Na2AmS3 (space group C2/m); r2SCAN meta-GGA; magnetic moment 5.00 μB per formula unit
TlPt2Se3 (space group P-3m1); HSE06+D3; total spin moment 0.00 μB per formula unit
CuCo5O8 (space group F-43m); DFT (PBE) (remark: another spin order may be lower); total magnetic moment 3.74 μB per formula unit
Nb10FeCo (space group I4/mmm); HSEsol (remark: another spin order may be lower); net magnetic moment 1.68 μB per formula unit
Na2Ti5O8N2 (space group Cm); r²SCAN+rVV10; total spin moment 0.00 μB/formula unit
CoSi(OH)6 (space group P1); r²SCAN+rVV10; total moment μ_tot 0.00 μB per formula unit
PdCdAs (space group F-43m); r²SCAN+rVV10; total spin moment per formula unit 0.00 μB
α-SnSe; vdW-DF3-opt2; magnetic moment per formula unit 0.00 μB